trigonal Y₂In₃Ga₃As₈ in P3m1 by PET-OMat-S (machine-learned potential) → unit cell volume (16 atoms) 455.6 Å³
tetragonal TaVPd₂Si₄ in P4/mmm by PET-MAD-S 1.6 (machine-learned potential) → unit cell volume 109.8 Å³, number of atoms in the cell 8, volume per atom 13.72 Å³
tetragonal Zr₄PdPt in P4/mmm by DFT-PBEsol → unit cell volume 116.4 Å³, number of formula units Z 1
hexagonal AlB₂P₃ in P6̄m2 by PBE+D3(BJ) → unit cell volume 184.4 Å³, number of formula units Z 2
Nb4InGeN2 in P-6m2 by PET-OMat-S (machine-learned potential) → unit cell volume 121.3 Å³, number of formula units Z 1
orthorhombic Na₆TiSi₂O₉ in Cmc2₁ by DFT-r2SCAN → unit cell volume (72 atoms) 949.7 Å³
tetragonal Mg₈Mn in I4/mmm by DFT-r2SCAN → unit cell volume (Z = 2) 389.5 Å³
orthorhombic Cs₂V₂HF₅ in Ama2 by r²SCAN+U → unit cell volume (40 atoms) 660.8 Å³, volume per atom 16.52 Å³
CaTbInBr6 in P-31c by r²SCAN+rVV10 → unit cell volume (18 atoms) 637.2 Å³
MgTlO6Cl in P312 by DFT-r2SCAN (remark: doubtful: two programs disagree under PBEsol) → unit cell volume (Z = 1) 98.00 Å³, volume per atom 10.89 Å³
GaPO4 in I41 by DFT-r2SCAN → unit cell volume (24 atoms) 336.2 Å³
tetragonal Ru₄Ni₅ in I4/mmm by GAM → unit cell volume 220.3 Å³, number of atoms in the cell 18, volume per atom 12.24 Å³
orthorhombic La₃SiSb in Cmmm by r²SCAN+rVV10 → unit cell volume (20 atoms) 614.8 Å³
tetragonal BeZn₄Se₅ in I4̄m2 by DFT-PBEsol → unit cell volume 424.0 Å³, number of atoms in the cell 20
tetragonal Fe₅ZnB₂ in I4/mcm by DFT-r2SCAN → unit cell volume (32 atoms) 324.5 Å³, volume per atom 10.14 Å³
tetragonal Sc₂MgAu in P4/mmm by DFT-r2SCAN → unit cell volume 81.36 Å³, number of formula units Z 1, volume per atom 20.34 Å³